Compound & Space group & Case & Method & Binding energy of one added P atom [eV] & Volume that one added P atom takes up [Å³] & Change of the cell's net moment with one P atom added [μB] \\
\hline
Ti4Ta2C5 & C2/m, monoclinic & P at an interstitial site & DFT (r2SCAN) & -0.29 & 11.4 & 0.00 \\